First-principles data

| Formula | Symmetry | Method | Result |
|---|---|---|---|
| Co3NiSi4 | R3 | MACE-MPA-0 (machine-learned potential) | unit-cell volume (hexagonal axes, 24 atoms) 259.5 Å³ |
| InGa3AsSb3 | P3m1 | SevenNet-0 (machine-learned potential) | conventional cell volume 239.5 Å³; number of formula units Z 1 |
| CsSbNb2O7 | P4/mmm | PBEsol | volume of the conventional unit cell 167.5 Å³; number of formula units Z 1 |
| Sc2O3 | C2/m | CHGNet 0.3.0 (machine-learned potential) | conventional cell volume 247.0 Å³; number of formula units Z 4 |
| MnPt3 | P4/mmm | SevenNet-0 (machine-learned potential) | conventional cell volume 56.01 Å³; number of atoms in the cell 4; volume per atom 14.00 Å³ |
| Zn5CdS6 | P31m | PET-OMat-S (machine-learned potential) | unit-cell volume (Z = 1) 253.4 Å³ |
| La5LuBi2O6 | Cm | r2SCAN | cell volume (28 atoms) 611.8 Å³ |
| SnBr2I2 | C2/c | PBEsol+D3(BJ) | cell volume 718.5 Å³; number of atoms in the cell 20 |
| HfSnO4 | P-4m2 | PBE | unit cell volume 69.82 Å³; number of formula units Z 1 |
| Cs3Mn2O5 | I213 | r²SCAN+U | unit cell volume 896.8 Å³; number of formula units Z 4 |
| Ca2AgCd | P4/mmm | PET-OMat-S (machine-learned potential) | volume of the unit cell 109.2 Å³; number of atoms in the cell 4; volume per atom 27.29 Å³ |
| P | R-3m | LDA | volume of the unit cell (hexagonal axes) 525.1 Å³; number of atoms in the cell 24 |
| YMo4N5 | C2/m | r2SCAN | cell volume (Z = 2) 218.6 Å³ |
| BaLu2Se3 | P-3m1 | PBEsol | unit cell volume (Z = 1) 149.4 Å³ |
| AuGa | Cmcm | r2SCAN | unit-cell volume 148.6 Å³; number of atoms in the cell 8; volume per atom 18.57 Å³ |
| LaAlSiS5 | P212121 | r²SCAN+rVV10 | unit-cell volume (Z = 4) 681.9 Å³ |